Calculations on antimony triselenide (#62) with PBE+D3(BJ) yield a calculated lowest direct bandgap of 0.818 eV. In the lab, Sb2Se3 (Pnma) shows a smallest direct gap of 1.17 eV (orthorhombic, 298 K).

Calculations on As1 H2 Ni1 Sr1 (#194) with DFT-r2SCAN yield a cell volume per atom of 13 Å^3/atom.